Calculated properties

We ran r²SCAN on EuSi<sub>6</sub>ON<sub>8</sub> (Imm2) and found that its electron density of states mass is 0.29 m_e, its effective density of conduction states at 300 K is 3.9e+18 per cm³, its distance to the next conduction band of its spin is 0.75 eV, its distance to the conduction bottom of the other spin is 0.30 eV, its hole density of states mass is 35 m_e and its effective density of valence states at 300 K is 5.1e+21 per cm³.
We ran r2SCAN+rVV10 on ordered TlI<sub>0.5</sub>Br<sub>0.5</sub> (P4/mmm) and found that its electron density of states mass is 0.53 m_e, its effective density of conduction states at 300 K is 9.8e+18 per cm³, its distance to the next conduction band is 0.41 eV, its hole mass is 0.36 m_e, its hole density of states mass is 0.61 m_e and its effective density of valence states at 300 K is 1.2e+19 per cm³.
When Li<sub>2</sub>Ca<sub>2</sub>BiSb (lithium calcium bismuth antimonide) (P-6m2) is calculated with r2SCAN+rVV10, the electron density of states mass is 1.3 m_e, the effective density of conduction states at 300 K is 3.7e+19 per cm³, the distance to the next conduction band is 0.88 eV, the hole mass is 0.20 m_e, the hole density of states mass is 0.29 m_e and the effective density of valence states at 300 K is 3.9e+18 per cm³.
When Ba3SiO5 (P-43m) is calculated with r²SCAN, the electron density of states mass is 0.44 m_e, the effective density of conduction states at 300 K is 7.3e+18 per cm³, the distance to the next conduction band is 0.63 eV, the hole mass is 1.2 m_e, the hole density of states mass is 8.5 m_e and the effective density of valence states at 300 K is 6.2e+20 per cm³.
When orthorhombic SrBi<sub>2</sub>Ta<sub>2</sub>O<sub>9</sub> (Cmc2<sub>1</sub>) is calculated with r²SCAN, the electron density of states mass is 1.2 m_e, the effective density of conduction states at 300 K is 3.3e+19 per cm³, the distance to the next conduction band is 0.07 eV, the hole mass is 3.9 m_e, the hole density of states mass is 9.1 m_e and the effective density of valence states at 300 K is 6.9e+20 per cm³.
We ran r2SCAN+rVV10 on Cu(NH<sub>3</sub>)<sub>2</sub>Br (C2/c) and found that its electron density of states mass is 0.51 m_e, its effective density of conduction states at 300 K is 9.1e+18 per cm³, its distance to the next conduction band is 1.16 eV, its hole mass is 1.2 m_e, its hole density of states mass is 3.6 m_e and its effective density of valence states at 300 K is 1.7e+20 per cm³.
We ran r2SCAN+rVV10 on BaGa<sub>2</sub>Se<sub>2</sub>S<sub>2</sub> (Cccm) and found that its electron density of states mass is 0.42 m_e, its effective density of conduction states at 300 K is 6.9e+18 per cm³, its distance to the next conduction band is 0.85 eV, its hole mass is 0.83 m_e, its hole density of states mass is 1.6 m_e and its effective density of valence states at 300 K is 4.9e+19 per cm³.
When CsAgSrCl<sub>4</sub> (cesium silver strontium chloride) (P2<sub>1</sub>/m) is calculated with r2SCAN+rVV10, the electron density of states mass is 0.46 m_e, the effective density of conduction states at 300 K is 7.8e+18 per cm³, the distance to the next conduction band is 1.17 eV, the hole mass is 2.2 m_e, the hole density of states mass is 5.4 m_e and the effective density of valence states at 300 K is 3.1e+20 per cm³.
When Cs2RbMgBr5 (Immm) is calculated with r2SCAN+rVV10, the electron density of states mass is 0.39 m_e, the effective density of conduction states at 300 K is 6.1e+18 per cm³, the distance to the next conduction band is 0.96 eV, the hole mass is 1.9 m_e, the hole density of states mass is 5.0 m_e and the effective density of valence states at 300 K is 2.8e+20 per cm³.
When RbZnVCl<sub>6</sub> (rubidium zinc vanadium chloride) (C2) is calculated with r2SCAN+U+rVV10, the electron density of states mass is 11 m_e, the effective density of conduction states at 300 K is 9e+20 per cm³, the distance to the next conduction band of its spin is 1.19 eV, the hole mass is 20 m_e, the hole density of states mass is 13 m_e and the effective density of valence states at 300 K is 1.2e+21 per cm³.
When CsDy2Cu3S5 (Cmcm) is calculated with r²SCAN, the electron density of states mass is 1.2 m_e, the effective density of conduction states at 300 K is 3.2e+19 per cm³, the distance to the next conduction band is 0.00 eV, the hole mass is 1.7 m_e, the hole density of states mass is 2.7 m_e and the effective density of valence states at 300 K is 1.1e+20 per cm³.
We ran r2SCAN+rVV10 on Sr6TeSe5 (C2/m) and found that its electron density of states mass is 0.97 m_e, its effective density of conduction states at 300 K is 2.4e+19 per cm³, its distance to the next conduction band is 0.60 eV, its hole mass is 0.82 m_e, its hole density of states mass is 1.2 m_e and its effective density of valence states at 300 K is 3.5e+19 per cm³.
We ran r2SCAN+rVV10 on K<sub>2</sub>PbBr<sub>4</sub> (potassium lead bromide) (Cmmm) and found that its electron density of states mass is 2.5 m_e, its effective density of conduction states at 300 K is 9.9e+19 per cm³, its distance to the next conduction band is 0.92 eV, its hole mass is 3.4 m_e, its hole density of states mass is 5.6 m_e and its effective density of valence states at 300 K is 3.3e+20 per cm³.
We ran r2SCAN+U on FeVO<sub>4</sub> (iron vanadium oxide) (Pnc2) and found that its electron density of states mass is 2.4 m_e, its effective density of conduction states at 300 K is 9.2e+19 per cm³, its distance to the next conduction band of its spin is 0.09 eV, its hole mass is 2.4 m_e, its hole density of states mass is 4.5 m_e and its effective density of valence states at 300 K is 2.4e+20 per cm³.
We ran r2SCAN+U on InUCl<sub>6</sub> (indium uranium chloride) (R-3) and found that its electron density of states mass is 18 m_e, its effective density of conduction states at 300 K is 2e+21 per cm³, its distance to the next conduction band of its spin is 0.00 eV, its hole mass is 5.3 m_e, its hole density of states mass is 6.0 m_e and its effective density of valence states at 300 K is 3.7e+20 per cm³.
We ran r²SCAN on GaNb<sub>3</sub>(PO<sub>4</sub>)<sub>6</sub> (R3) and found that its electron density of states mass is 6.8 m_e, its effective density of conduction states at 300 K is 4.4e+20 per cm³, its distance to the next conduction band is 0.00 eV, its hole mass is 10 m_e, its hole density of states mass is 15 m_e and its effective density of valence states at 300 K is 1.5e+21 per cm³.
When LiVMoO4Cl (P21/m) is calculated with r2SCAN+U, the electron density of states mass is 5.8 m_e, the effective density of conduction states at 300 K is 3.5e+20 per cm³, the distance to the next conduction band of its spin is 0.00 eV, the hole mass is 18 m_e, the hole density of states mass is 14 m_e and the effective density of valence states at 300 K is 1.3e+21 per cm³.
When SrMnCl6 (C2/c) is calculated with r2SCAN+U+rVV10, the electron density of states mass is 1.5 m_e, the effective density of conduction states at 300 K is 4.5e+19 per cm³, the distance to the next conduction band of its spin is 0.12 eV, the distance to the conduction bottom of the other spin is 1.84 eV, the hole mass is 6.2 m_e and the hole density of states mass is 5.5 m_e.
We ran r2SCAN+rVV10 on Ra3Te2Se (P-3m1) and found that its electron density of states mass is 1.0 m_e, its effective density of conduction states at 300 K is 2.5e+19 per cm³, its distance to the next conduction band is 1.19 eV, its hole mass is 0.95 m_e, its hole density of states mass is 1.7 m_e and its effective density of valence states at 300 K is 5.4e+19 per cm³.
We ran r2SCAN+rVV10 on TlAgScCl<sub>6</sub> (thallium silver scandium chloride) (C2) and found that its electron density of states mass is 8.5 m_e, its effective density of conduction states at 300 K is 6.2e+20 per cm³, its distance to the next conduction band of its spin is 2.92 eV, its hole mass is 5.0 m_e, its hole density of states mass is 5.2 m_e and its effective density of valence states at 300 K is 3e+20 per cm³.
When Na<sub>2</sub>LaTcN<sub>4</sub> (sodium lanthanum technetium nitride) (Pmn2<sub>1</sub>) is calculated with r²SCAN, the electron density of states mass is 5.8 m_e, the effective density of conduction states at 300 K is 3.5e+20 per cm³, the distance to the next conduction band is 0.00 eV, the hole mass is 3.9 m_e, the hole density of states mass is 8.6 m_e and the effective density of valence states at 300 K is 6.4e+20 per cm³.
When Y<sub>3</sub>BiO<sub>7</sub> (yttrium bismuth oxide) (Cmcm) is calculated with r²SCAN, the electron density of states mass is 0.69 m_e, the effective density of conduction states at 300 K is 1.4e+19 per cm³, the distance to the next conduction band is 0.91 eV, the hole mass is 1.8 m_e, the hole density of states mass is 2.2 m_e and the effective density of valence states at 300 K is 8e+19 per cm³.
We ran r2SCAN+rVV10 on C<sub>8</sub>H<sub>12</sub>N<sub>2</sub>O<sub>2</sub> (P2<sub>1</sub>/c) and found that its electron density of states mass is 19 m_e, its effective density of conduction states at 300 K is 2.1e+21 per cm³, its distance to the next conduction band is 0.00 eV, its hole mass is 5.7 m_e, its hole density of states mass is 9.9 m_e and its effective density of valence states at 300 K is 7.9e+20 per cm³.
When RbSr<sub>2</sub>NpO<sub>6</sub> (rubidium strontium neptunium oxide) (P2<sub>1</sub>/c) is calculated with r²SCAN, the electron density of states mass is 45 m_e, the effective density of conduction states at 300 K is 7.5e+21 per cm³, the distance to the next conduction band is 0.00 eV, the hole mass is 5.1 m_e, the hole density of states mass is 7.1 m_e and the effective density of valence states at 300 K is 4.7e+20 per cm³.
We ran r²SCAN on Bi<sub>3</sub>ScO<sub>6</sub> (bismuth scandium oxide) (P2<sub>1</sub>/c) and found that its electron density of states mass is 0.57 m_e, its effective density of conduction states at 300 K is 1.1e+19 per cm³, its distance to the next conduction band is 0.22 eV, its hole mass is 1.3 m_e, its hole density of states mass is 2.2 m_e and its effective density of valence states at 300 K is 8.1e+19 per cm³.
We ran r²SCAN on BaGaF<sub>5</sub> (barium gallium fluoride) (P2<sub>1</sub>) and found that its electron density of states mass is 0.56 m_e, its effective density of conduction states at 300 K is 1e+19 per cm³, its distance to the next conduction band is 1.03 eV, its hole mass is 15 m_e, its hole density of states mass is 12 m_e and its effective density of valence states at 300 K is 1e+21 per cm³.
We ran r²SCAN on LiYP4O12 (C2/c) and found that its electron density of states mass is 0.54 m_e, its effective density of conduction states at 300 K is 1e+19 per cm³, its distance to the next conduction band is 0.35 eV, its hole mass is 22 m_e, its hole density of states mass is 16 m_e and its effective density of valence states at 300 K is 1.5e+21 per cm³.
We ran r2SCAN+U on TiV<sub>3</sub>O<sub>9</sub> (titanium vanadium oxide) (Cc) and found that its electron density of states mass is 0.72 m_e, its effective density of conduction states at 300 K is 1.5e+19 per cm³, its distance to the next conduction band of its spin is 0.54 eV, its distance to the conduction bottom of the other spin is 0.28 eV, its hole mass is 6.3 m_e and its hole density of states mass is 6.0 m_e.
When RbHg<sub>2</sub>O<sub>2</sub> (rubidium mercury oxide) (P-1) is calculated with r²SCAN, the electron density of states mass is 1.5 m_e, the effective density of conduction states at 300 K is 4.8e+19 per cm³, the distance to the next conduction band is 1.18 eV, the hole mass is 2.6 m_e, the hole density of states mass is 7.4 m_e and the effective density of valence states at 300 K is 5e+20 per cm³.
When VPO4·2H2O (P21/c) is calculated with r2SCAN+U, the electron density of states mass is 4.4 m_e, the effective density of conduction states at 300 K is 2.3e+20 per cm³, the distance to the next conduction band of its spin is 0.00 eV, the distance to the conduction bottom of the other spin is 1.30 eV, the hole mass is 4.8 m_e and the hole density of states mass is 4.8 m_e.
When La<sub>2</sub>MoO<sub>6</sub> (lanthanum molybdenum oxide) (P2<sub>1</sub>/c) is calculated with r²SCAN, the electron density of states mass is 2.4 m_e, the effective density of conduction states at 300 K is 9.1e+19 per cm³, the distance to the next conduction band is 0.16 eV, the hole mass is 4.4 m_e, the hole density of states mass is 7.0 m_e and the effective density of valence states at 300 K is 4.6e+20 per cm³.
We ran r2SCAN+U+rVV10 on Tl2MnCl2F2 (I4/mmm) and found that its electron density of states mass is 1.1 m_e, its effective density of conduction states at 300 K is 3e+19 per cm³, its distance to the next conduction band of its spin is 0.17 eV, its hole mass is 0.82 m_e, its hole density of states mass is 1.7 m_e and its effective density of valence states at 300 K is 5.7e+19 per cm³.